First-principles data

Q: What does HSE give for KNa2DyCl6 (space group R3) (remark: 4f levels left out)?
A: The calculated band gap Eg is 6.95 eV.

Task: estimate the HSE result for CsPd(SO4)2 (space group C2/m).
Answer: calculated band gap Eg 2.16 eV

Task: estimate the HSE result for CaCu3Ga2Ru2O12 (space group Pn-3).
Answer: calculated band gap Eg 1.83 eV

Task: estimate the HSE result for C24H24O2S6 (space group P-1).
Answer: calculated band gap Eg 0.82 eV

Q: What does r²SCAN give for V12Fe3Ni (space group Pmmm)?
A: The calculated band gap Eg is 0.00 eV.

Q: What does r²SCAN give for Zr6Al2PN (space group C2/m)?
A: The calculated band gap Eg is 0.00 eV.

Task: estimate the HSE result for MgHf4TiCo5Sb5Te (space group P3m1).
Answer: calculated band gap Eg 0.53 eV

Q: What does vdW-DF-cx give for CuPtB2 (space group I-4m2) (at 4.5 GPa)?
A: The calculated band gap Eg is 0.00 eV.